Simulation summary

Formula, Space group, Theory, Field gradient Vzz (Mn) [×10²¹ V/m²], Field gradient's asymmetry (Mn), Quadrupole coupling size (Mn) [MHz], Highest NQR line (Mn) [MHz], Field gradient Vzz (Ti) [×10²¹ V/m²], Field gradient's asymmetry (Ti)
orthorhombic Sr4MnTiO8, Cmmm, r2SCAN+U, -1.16, 0.04, 9.24, 2.77, -2.16, 0.02